First-principles data

| Compound | Symmetry | Theory | Result |
|---|---|---|---|
| Al2NiRh | P4/mmm | SevenNet-l3i5 (machine-learned potential) | conventional cell volume 52.05 Å³; number of formula units Z 1 |
| Mn3Si | I4/mmm | DFT (r2SCAN) | conventional cell volume 96.24 Å³; number of formula units Z 2; volume per atom 12.03 Å³ |
| HP2O2F3 | P-1 | r²SCAN+D4 | volume of the conventional unit cell 232.6 Å³; number of formula units Z 2 |
| YBe2N2Cl | P-6m2 | PET-MAD-S 1.6+D3(BJ) (machine-learned potential) | conventional cell volume 69.70 Å³; number of formula units Z 1 |
| RuAg3Sr2O6 | C2/m | DFT (r2SCAN) | unit cell volume 397.9 Å³; number of formula units Z 2 |
| Mn11Sb8 | Pnma | DFT (r2SCAN) | conventional cell volume (Z = 4) 1513 Å³ |
| NbTaCN | P3m1 | DFT (PBEsol) | conventional cell volume (4 atoms) 42.72 Å³ |
| CH3N3O2Se | P-1 | PET-OMat-S+D3(BJ) (machine-learned potential) | volume of the unit cell 242.2 Å³; number of formula units Z 2; volume per atom 12.11 Å³ |
| Ni2Si | Cmcm | DFT (r2SCAN) | volume of the conventional unit cell (12 atoms) 127.4 Å³ |
| Ti6C5 | C2/m | DFT (PBEsol) | unit-cell volume (22 atoms) 238.4 Å³ |
| MoRu3 | Pmmn | r²SCAN+D3(BJ)-ATM | volume of the conventional unit cell 111.2 Å³; number of formula units Z 2 |
| Zn2AcPAs4 | I-42m | DFT (PBEsol) | cell volume (16 atoms) 362.7 Å³ |